{"formula": "MgAgLuTe3", "sg": "R3m", "xc": "r²SCAN", "cell volume (hexagonal axes, Z = 3) [Å³]": 574.4}